DFT results

We ran HSE06 + spin-orbit coupling on holes in BiOS (space group I4/mmm) and found that its maximum power factor divided by relaxation time at room temperature is 53 ×10¹⁰ W/(m K² s), its maximum power factor divided by relaxation time at 600 K is 91 ×10¹⁰ W/(m K² s) and its maximum power factor divided by relaxation time at 900 K is 120 ×10¹⁰ W/(m K² s).

When free holes in PbFCl-type bismuth(III) oxybromide is calculated with HSE06 + spin-orbit coupling, the maximum power factor divided by relaxation time at room temperature is 27 ×10¹⁰ W/(m K² s), the maximum power factor divided by relaxation time at 600 K is 57 ×10¹⁰ W/(m K² s) and the maximum power factor divided by relaxation time at 900 K is 75 ×10¹⁰ W/(m K² s).

When electrons in KBiP2S6 (space group P21) is calculated with HSE06 + spin-orbit coupling, the maximum power factor divided by relaxation time at room temperature is 5.7 ×10¹⁰ W/(m K² s), the maximum power factor divided by relaxation time at 600 K is 8.8 ×10¹⁰ W/(m K² s) and the maximum power factor divided by relaxation time at 900 K is 9.6 ×10¹⁰ W/(m K² s).

When free holes in BaBF10P (space group P-62m) is calculated with HSE06 + spin-orbit coupling (remark: The holes are so heavy that they may hop rather than move in bands, which the calculation assumes), the maximum power factor divided by relaxation time at 600 K is 2.4 ×10¹⁰ W/(m K² s) and the maximum power factor divided by relaxation time at 900 K is 2.1 ×10¹⁰ W/(m K² s).

We ran r²SCAN + spin-orbit coupling on conduction-band electrons in calcium arsenide (CaAs) (space group P-62m) (remark: The undoped crystal's own electrons and holes change the coefficient by 10 μV/K or more up to 10¹⁹ per cm³ at 300 K, up to 10²⁰ at 600 K and up to 10²⁰ at 900 K, and the second set's often at heavier doping and lower temperature too. Those values hang on the gap, and on giving electrons and holes the same relaxation time. r2SCAN can close a real gap. HSE06 gives these bands a gap of 0.27 eV) and found that its maximum power factor divided by relaxation time at room temperature is 19 ×10¹⁰ W/(m K² s), its maximum power factor divided by relaxation time at 600 K is 58 ×10¹⁰ W/(m K² s) and its maximum power factor divided by relaxation time at 900 K is 100 ×10¹⁰ W/(m K² s).

When free holes in NaAlP2O7 (sodium aluminium diphosphate) (space group P2_1/c) is calculated with HSE06 + spin-orbit coupling, the maximum power factor divided by relaxation time at room temperature is 8.3 ×10¹⁰ W/(m K² s).

We ran HSE06 + spin-orbit coupling on conduction-band electrons in lead titanium oxide (PbTi2O5) (space group Pmmn) and found that its maximum power factor divided by relaxation time at room temperature is 11 ×10¹⁰ W/(m K² s), its maximum power factor divided by relaxation time at 600 K is 21 ×10¹⁰ W/(m K² s) and its maximum power factor divided by relaxation time at 900 K is 28 ×10¹⁰ W/(m K² s).

We ran r²SCAN + spin-orbit coupling on free holes in Au2B2SeS3 (space group C2) and found that its maximum power factor divided by relaxation time at room temperature is 10 ×10¹⁰ W/(m K² s), its maximum power factor divided by relaxation time at 600 K is 26 ×10¹⁰ W/(m K² s) and its maximum power factor divided by relaxation time at 900 K is 39 ×10¹⁰ W/(m K² s).